Simulation summary

monoclinic CaN2Cl2 (C2/m, no. 12) / MACE-MPA-0+D3(BJ) (machine-learned potential) / unit cell volume 270.9 Å³ / number of atoms in the cell 10
Zr3NbPd8 (C2/m) / PBEsol / unit cell volume (Z = 2) 394.7 Å³ / volume per atom 16.45 Å³
monoclinic CsInTe2 (C2/c, no. 15) / optB88-vdW / cell volume V 2797 Å³ / number of formula units Z 16
orthorhombic LiSr2Co3O6 (Fmmm, no. 69) / PBE+U / unit cell volume 1206 Å³ / number of formula units Z 8 / volume per atom 12.56 Å³
orthorhombic Sc3CO2 (Fddd, no. 70) / r2SCAN / cell volume V 1112 Å³ / number of atoms in the cell 96
rhombohedral PbThI6 (R3, no. 146) / rev-vdW-DF2 / volume of the conventional unit cell (hexagonal axes, 24 atoms) 1084 Å³
hexagonal Dy3NiPd2Sn3 (P-62m, no. 189) / PBE / volume of the conventional unit cell 191.4 Å³ / number of atoms in the cell 9
orthorhombic yttrium fluoride (Pmmn, no. 59) / PBEsol / unit-cell volume (Z = 2) 91.91 Å³
cubic V6SiAs (Pm-3, no. 200) / PET-OMAD-S (machine-learned potential) / unit cell volume 101.2 Å³ / number of formula units Z 1
HfVO4 (P21) / PBE / conventional cell volume (12 atoms) 136.7 Å³
tetragonal YGaAl2N4 (P-42m, no. 111) / revPBE / unit cell volume 102.9 Å³ / number of atoms in the cell 8
trigonal Ga4SeS3 (P3m1, no. 156) / PET-OMat-S+D3(BJ) (machine-learned potential) / unit cell volume 178.0 Å³ / number of formula units Z 1
rhombohedral KNbSe3 (R-3, no. 148) / r2SCAN+D3(BJ) / unit cell volume (hexagonal axes, Z = 6) 840.9 Å³
monoclinic SrSnO2 (P2_1/c, no. 14) / SevenNet-l3i5+D3(BJ) (machine-learned potential) / unit cell volume 274.1 Å³ / number of formula units Z 4
cubic plutonium monoselenide (Pm-3m, no. 221) / vdW-DF2 / cell volume V 52.64 Å³ / number of formula units Z 1
orthorhombic iridium diselenide (Pnma, no. 62) / HSE06 / unit cell volume 467.3 Å³ / number of atoms in the cell 24